Ge2N2O (Imm2, no. 44) by MACE-MPA-0 (machine-learned potential) => conventional cell volume 141.2 Å³, number of atoms in the cell 10
B2 RuGa (Pm-3m, no. 221) by PBEsol => conventional cell volume 26.76 Å³, number of atoms in the cell 2
K2AcSbTe4 (P2/m) by r²SCAN => conventional cell volume (8 atoms) 312.4 Å³
La2C2Cl (C2/c) by r²SCAN => conventional cell volume (Z = 4) 421.6 Å³, volume per atom 21.08 Å³
LaCo2Ge2 (I4/mmm) by r2SCAN+rVV10 => conventional cell volume 168.0 Å³, number of formula units Z 2, volume per atom 16.80 Å³
FeCu2PdN (P4/mmm) by PBE => conventional cell volume 58.72 Å³, number of formula units Z 1
MgTe2 (Pnnm, no. 58) by r²SCAN => conventional cell volume 183.2 Å³, number of atoms in the cell 6
Pb4S7O (P1, no. 1) by r²SCAN => conventional cell volume (Z = 1) 306.1 Å³
NbMo (C2/m, no. 12) by optPBE-vdW => conventional cell volume (12 atoms) 203.3 Å³, volume per atom 16.94 Å³
InGaN2 (R3m) by PBEsol => conventional cell volume (hexagonal axes, 12 atoms) 160.3 Å³
TaCo (Pm-3m, no. 221) by HSE06 (remark: not the ground state) => conventional cell volume (Z = 1) 29.40 Å³
CdLa3O (Pm-3m, no. 221) by PET-MAD-S 1.6 (machine-learned potential) => conventional cell volume 127.9 Å³, number of atoms in the cell 5